Calculated properties

Task: estimate the DFT-PBEsol result for Ca₃FeRuSe₈ (R3m, No. 160).
Answer: volume of the unit cell (hexagonal axes, Z = 3) 936.3 Å³

Q: What does DFT-r2SCAN give for DyCuOSe (P4/nmm, No. 129)?
A: The volume of the unit cell is 130.2 Å³ and the number of formula units Z is 2.

Q: What does r2SCANh give for Sr23CuW7ReO48 (P1)?
A: The volume of the unit cell is 1171 Å³, the number of formula units Z is 1 and the volume per atom is 14.64 Å³.

Task: estimate the SevenNet-l3i5 (machine-learned potential) result for GdGaO₃ (R3c, No. 161).
Answer: volume of the unit cell (hexagonal axes) 355.0 Å³ and number of atoms in the cell 30

Task: estimate the PBE0 result for Ba₃₁O₃₀(OH)Br (P1, No. 1).
Answer: volume of the unit cell 1370 Å³ and number of formula units Z 1

Q: What does DFT-r2SCAN give for Ni₃CuBi₂ (P6̄m2, No. 187)?
A: The volume of the unit cell (Z = 1) is 95.30 Å³.

Task: estimate the DFT-r2SCAN result for Ti₃Mn₂Ag (P4/mmm, No. 123).
Answer: volume of the unit cell 86.76 Å³, number of formula units Z 1 and volume per atom 14.46 Å³

Q: What does MS-PBEl give for ScInCr₂O₈ (P3̄m1, No. 164)?
A: The volume of the unit cell (12 atoms) is 207.2 Å³ and the volume per atom is 17.26 Å³.